formula, symmetry, theory, result
hafnon (HfSiO₄), -, r²SCAN, volume of the unit cell 256.4 Å³; number of formula units Z 4; volume per atom 10.68 Å³
Po₂Se₃S, C2/m, r2SCAN+rVV10, volume of the unit cell 697.7 Å³; number of formula units Z 4; volume per atom 29.07 Å³
B20 PdGa, -, revPBE+D3, volume of the unit cell (8 atoms) 115.0 Å³; volume per atom 14.38 Å³
Li7N2F, C2, HSE06, volume of the unit cell (Z = 2) 211.0 Å³; volume per atom 10.55 Å³
In₃GaN₃As, Amm2, TPSS, volume of the unit cell 281.5 Å³; number of formula units Z 2
HfGeN₂O, I4mm, PBEsol, volume of the unit cell 151.5 Å³; number of atoms in the cell 10
MgY2NiAg, Cmmm, PBEsol, volume of the unit cell (20 atoms) 429.4 Å³; volume per atom 21.47 Å³
SrIrRhO₆, P312, PBEsol, volume of the unit cell (9 atoms) 122.9 Å³
MoZnInF₆, P312, r²SCAN, volume of the unit cell (9 atoms) 153.6 Å³
Na₂CrO₃, Cmc2₁, r²SCAN, volume of the unit cell 326.4 Å³; number of formula units Z 4
Na₃AgTe₂, Ibam, r2SCAN+rVV10, volume of the unit cell 754.3 Å³; number of formula units Z 4
La₆Ag₂In, Immm, r²SCAN, volume of the unit cell (Z = 4) 1171 Å³
GeSb₂S₂Te₂, I4̄m2, r²SCAN, volume of the unit cell 394.3 Å³; number of atoms in the cell 14
VOF, Pna2₁, r2SCANh, volume of the unit cell 128.4 Å³; number of atoms in the cell 12
ZrGeO₄, Cmmm, PBE, volume of the unit cell (Z = 2) 137.1 Å³
Cd₂Si₂PSbAs₂, C2, SG4, volume of the unit cell (16 atoms) 387.2 Å³
IrPdGe, P4/nmm, PBEsol, volume of the unit cell (6 atoms) 92.43 Å³; volume per atom 15.41 Å³
Lu2SiGeS2, P-4m2, SG4, volume of the unit cell 111.5 Å³; number of formula units Z 1
ZrTa₂O₇, P2₁/c, r2SCAN+rVV10, volume of the unit cell 400.4 Å³; number of formula units Z 4; volume per atom 10.01 Å³
InPbSi, P63/mmc, PBEsol, volume of the unit cell 142.9 Å³; number of formula units Z 2
thortveitite-type Sc2Ge2O7, C2/m, HSE06, volume of the unit cell 274.9 Å³; number of formula units Z 2
ScBiTi2O6, R3, PBE, "volume of the unit cell (hexagonal axes, 30 atoms) 356.1 Å³; volume per atom 11.87 Å³"
KCd₂F₅, Immm, PBEsol, volume of the unit cell 234.0 Å³; number of formula units Z 2
Sr₂Ag₄Si₃, I4̄m2, r²SCAN, volume of the unit cell (18 atoms) 398.8 Å³
TaMoCrC, P4/nmm, r²SCAN, volume of the unit cell 1046 Å³; number of atoms in the cell 80; volume per atom 13.08 Å³
TiMoGe, Pnma, PET-OMat-S (machine-learned potential), volume of the unit cell 191.7 Å³; number of atoms in the cell 12
K5AgO2Po, P4/mmm, WC, volume of the unit cell (Z = 1) 266.0 Å³
VW₂B₄, P4₂/mmc, r²SCAN, volume of the unit cell (14 atoms) 129.9 Å³; volume per atom 9.280 Å³
Hf₂ZrN₄, Pnma, r2SCAN+rVV10, volume of the unit cell (Z = 4) 339.9 Å³; volume per atom 12.14 Å³
Rb3NbSe3Te, R3m, HSE06, volume of the unit cell (hexagonal axes) 924.4 Å³; number of atoms in the cell 24
Na4GeO4, P-43m, PBEsol, volume of the unit cell 118.5 Å³; number of atoms in the cell 9
CuFe₂Se₄, Fd3̄m, r²SCAN, volume of the unit cell 1096 Å³; number of atoms in the cell 56